r2SCAN run on TbScSe2 [C2/m], (101) surface finished: work function = 2.6 eV
r2SCAN run on hexagonal OZr3 [P6_322, hexagonal], (11-21) slab, terminated by half a layer of O, with 3 Zr beneath finished: work function = 3.7 eV
r2SCAN+rVV10 run on cubic AgTe3 [Im-3m, cubic], (211) slab, terminated by 2 Te, with AgTe beneath finished: work function = 4.7 eV
PBEsol run on BaTaS3 [P63/mmc], (11-20) surface finished: work function = 3.9 eV
r2SCAN run on orthorhombic NbPt2 [Immm, orthorhombic], (110) slab, NbPt2-terminated, with NbPt2 beneath finished: work function = 4.9 eV
LDA run on tetragonal AgBa2O4 [I4/mmm, tetragonal], (100) slab, film thickness 10.3 Å finished: work function = 4.6 eV
r2SCAN run on YMg2Ni9 [R-3m], (0001) surface, ending in half a plane of Ni over Mg finished: work function = 3.5 eV
r2SCAN run on cubic CuMg3O4 [Pm-3m, cubic], (100) slab, Mg2O2-terminated, with CuMgO2 beneath finished: work function = 3.4 eV
r2SCAN run on tetragonal CSi3 [P-4m2, tetragonal], (001) slab, Si-terminated, with Si and C beneath finished: work function = 5.8 eV
PBEsol run on LaPdZnGa2 [I-4m2], (100) surface, 6.5 Å film finished: work function = 3.7 eV
r2SCAN+rVV10 run on cubic Ba4Bi3 [I-43d, cubic], (211) slab, Ba-terminated, with Ba and Bi beneath finished: work function = 2.5 eV
r2SCAN run on tetragonal Al2Ga2La [I4/mmm, tetragonal], (112) slab finished: work function = 3.9 eV
r2SCAN run on B2 RuTi, (111) slab finished: work function = 3.8 eV
r2SCAN run on B1 CTh, (110) slab, terminated by half a layer of CTh, with CTh beneath finished: work function = 2.7 eV
r2SCAN+rVV10 run on MnCr2Se6 [C2/m], (40-1) surface, ending in Se over Se, Cr, Se and Cr finished: work function = 5.8 eV
r2SCAN run on perovskite CoO3Sr, (110) slab finished: work function = 5.8 eV
r2SCAN run on Ca6Al2O [C2/m], (31-1) surface finished: work function = 2.4 eV
r2SCAN run on monoclinic Bi2LaRh2 [P2_1/m, monoclinic], (001) slab, terminated by half a layer of La, with Rh beneath finished: work function = 2.1 eV
r2SCAN+SOC run on hexagonal AsHfPd [P-62m, hexagonal], (10-10) slab, film thickness 11.5 Å finished: work function = 3.9 eV
PBEsol+SOC run on monoclinic O4TaTi [P2/c, monoclinic], (010) slab, film thickness 5.6 Å finished: work function = 3.9 eV
PBEsol run on tetragonal B2Ni2Ta [I4/mmm, tetragonal], (103) slab, spin polarisation off finished: work function = 4.7 eV
LDA run on Sc2ZrZn, (110) film, about 9 Å thick (on the ordered crystal's own axes) finished: work function = 3.7 eV
r2SCAN run on rhombohedral NiPt [R-3m, rhombohedral], (10-11) slab, terminated by half a layer of Ni, with Pt beneath finished: work function = 5.0 eV
r2SCAN run on tetragonal Ge2LaNi2 [I4/mmm, tetragonal], (101) slab, terminated by half a layer of La, with Ni beneath finished: work function = 3.0 eV
r2SCAN run on orthorhombic CaNi5Si2 [Immm, orthorhombic], (011) slab, Ca-terminated, with Ni beneath finished: work function = 2.6 eV
r2SCAN run on tetragonal In5RhTb [P4/mmm, tetragonal], (001) slab, terminated by 2 In, with Rh beneath finished: work function = 4.1 eV
PBEsol run on Nb5As4 [I4/m], (110) surface finished: work function = 4.1 eV
r2SCAN run on RbCo2Al9 [P6/mmm], (10-10) surface, no spin finished: work function = 3.2 eV
r2SCAN+rVV10 run on trigonal Pt7Rh2 [P-31m, trigonal], (2-1-11) slab finished: work function = 5.6 eV
r2SCAN run on orthorhombic Ce3Ge4Li4 [Immm, orthorhombic], (001) slab, Ce-terminated, with CeGe2 beneath finished: work function = 2.0 eV
r2SCAN run on orthorhombic EuGa3Pd [Cmcm, orthorhombic], (001) slab, EuPdGa-terminated, with 2 Ga beneath finished: work function = 3.4 eV
r2SCAN run on Fe8Ga2Sn [C2/m], (20-1) surface finished: work function = 4.5 eV